Computed values

MoRh6Zn5 (space group Cmmm) was studied in DFT (r2SCAN), where its resistivity–mean free path product along the worst axis equals 24.5 ×10⁻¹⁶ Ω m².
Within DFT (r2SCAN), CaMgAu4 (space group P6/mmm) is found to have a resistivity–mean free path product along the worst axis of 21.6 ×10⁻¹⁶ Ω m².
Within r2SCAN+rVV10, triclinic C12H16AuS8 (space group P1) is found to have a resistivity–mean free path product along the worst axis of 246 ×10⁻¹⁶ Ω m².
Within DFT (r2SCAN), orthorhombic BaLaPt10 (space group Pmmm) is found to have a resistivity–mean free path product along the worst axis of 16.6 ×10⁻¹⁶ Ω m².
Within DFT (r2SCAN), BaSrAu2P2 (space group P-3m1) is found to have a resistivity–mean free path product along the worst axis of 735 ×10⁻¹⁶ Ω m².
tetragonal LaSc2In2 (space group P4/mbm) was studied in DFT (r2SCAN), where its resistivity–mean free path product along the worst axis equals 31.3 ×10⁻¹⁶ Ω m².
Within r2SCAN+rVV10, hexagonal Ba3SnN (space group P63/mmc) is found to have a resistivity–mean free path product along the worst axis of 48.9 ×10⁻¹⁶ Ω m² and a transport spin polarisation of -53 %.
orthorhombic LaRh (space group Pnma) was studied in DFT (r2SCAN), where its resistivity–mean free path product along the worst axis equals 45.0 ×10⁻¹⁶ Ω m².